First-principles data

Within r²SCAN, Si₃V₃W₂ (Ibam) is found to have an interband imaginary permittivity ε″ at 0.5 eV of 83, an interband imaginary permittivity ε″ at 0.75 eV of 56, an interband imaginary permittivity ε″ at 1 eV of 51, an interband imaginary permittivity ε″ at 1.25 eV of 42, an interband imaginary permittivity ε″ at 1.5 eV of 32 and an interband imaginary permittivity ε″ at 2 eV of 26.
La2InSn9 (P4/mmm) was studied in r²SCAN, where its interband imaginary permittivity ε″ at 3 eV equals 12 and its interband imaginary permittivity ε″ at 5 eV equals 4.2.
FePt₂V (P4/mmm) was studied in r²SCAN, where its interband imaginary permittivity ε″ at 0.5 eV equals 56, its interband imaginary permittivity ε″ at 0.75 eV equals 53, its interband imaginary permittivity ε″ at 1 eV equals 49, its interband imaginary permittivity ε″ at 1.25 eV equals 41, its interband imaginary permittivity ε″ at 1.5 eV equals 37 and its interband imaginary permittivity ε″ at 2 eV equals 36.
FeRhIr2 (I4/mmm) was studied in r²SCAN, where its interband imaginary permittivity ε″ at 0.5 eV equals 115, its interband imaginary permittivity ε″ at 0.75 eV equals 112, its interband imaginary permittivity ε″ at 1 eV equals 75, its interband imaginary permittivity ε″ at 1.25 eV equals 59, its interband imaginary permittivity ε″ at 1.5 eV equals 51 and its interband imaginary permittivity ε″ at 2 eV equals 42.
Within r²SCAN, PdSbF6 (Fm-3m) is found to have an interband imaginary permittivity ε″ at 3 eV of 1.7 and an interband imaginary permittivity ε″ at 5 eV of 0.30.
Within r²SCAN, Mg5WIr6 (Immm) is found to have an interband imaginary permittivity ε″ at 0.5 eV of 34, an interband imaginary permittivity ε″ at 0.75 eV of 23, an interband imaginary permittivity ε″ at 1 eV of 25, an interband imaginary permittivity ε″ at 1.25 eV of 29, an interband imaginary permittivity ε″ at 1.5 eV of 25 and an interband imaginary permittivity ε″ at 2 eV of 21.
AgAu₁₀Ba (Pmmm) was studied in r²SCAN, where its interband imaginary permittivity ε″ at 3 eV equals 8.4 and its interband imaginary permittivity ε″ at 5 eV equals 4.9.
Within r²SCAN, In₃Pt₂ (P3̄m1) is found to have an interband imaginary permittivity ε″ at 0.5 eV of 23, an interband imaginary permittivity ε″ at 0.75 eV of 17, an interband imaginary permittivity ε″ at 1 eV of 12, an interband imaginary permittivity ε″ at 1.25 eV of 14, an interband imaginary permittivity ε″ at 1.5 eV of 17 and an interband imaginary permittivity ε″ at 2 eV of 27.